First-principles data

MgZn3S4 (space group P-43m), (110) surface, ending in MgZnS2 over Zn2S2, from the bulk band edges | HSE06 | surface ionization energy: 6.71 eV
CaZr5N6 (space group C2/m, No. 12) | r2SCAN | permittivity at 633 nm (ε1): -8.0 | permittivity at 633 nm (ε2): 1.8
K2Pa2Te5 (space group Cmce, No. 64) | r²SCAN+rVV10 | field gradient Vzz (K): -0.98 ×10²¹ V/m² | field gradient's asymmetry (K): 0.97 | quadrupole coupling size (K): 1.43 MHz | highest NQR line (K): 0.820 MHz
Sc2AlN3 (space group Pmmn, No. 59) | r2SCAN (remark: without LO-TO splitting) | highest zone-center phonon frequency: 735 cm⁻¹
Gd2MnN3 (space group Immm) | r2SCAN | energy above hull: 0.0 meV/atom | cohesive energy: 5.66 eV/atom | density: 8.57 g/cm³
CaP3 (space group P-1, No. 2) | r²SCAN with spin–orbit coupling (remark: The undoped crystal's own electrons and holes change the coefficient by 10 μV/K or more up to 10¹⁹ per cm³ at 300 K, up to 10²⁰ at 600 K and up to 10²⁰ at 900 K, and the second set's often at heavier doping and lower temperature too. Those values, of which some even have their sign reversed, hang on the gap, and on giving electrons and holes the same relaxation time. r2SCAN usually makes a gap too narrow. HSE06 gives these bands a gap of 0.33 eV) | undoped Seebeck coefficient with scattering by density of states (300 K): -92 μV/K | undoped Seebeck coefficient with scattering by density of states (600 K): -81 μV/K | undoped Seebeck coefficient with scattering by density of states (900 K): -78 μV/K
LiSc3S4 (space group Cmmm) | r2SCAN | formation energy: -2.09 eV per atom
Pd7In (space group Fm-3m, No. 225) | HSE06 | calculated band gap: 0.00 eV
beta-Si3N4 (space group P63/m, No. 176), (Mg_Si + O_i) complex | r2SCAN (remark: Mg_Si–O_i(0) can rearrange into a lower defect; Mg_Si–O_i can rearrange into a lower defect) | binding energy (positive if they attract) (Mg_Si(0) + O_i(0) → Mg_Si–O_i(0)): 1.07 eV
KV4O10 (space group Cmcm), (021) surface, ending in 2 O (out of 3 O) over V and, on the other side, ending in O (out of 3 O) over O | r2SCAN | mean surface energy: 0.78 J/m² | mean tensile surface stress averaged over directions: 1.2 N/m
Sr2PbHf6O16 (space group R-3, No. 148) | HSE06 | net magnetic moment: 0.00 μB per atom
MnTaO4 (space group P-1, No. 2) | r²SCAN+U (remark: without LO-TO splitting) | highest zone-center phonon frequency: 812 cm⁻¹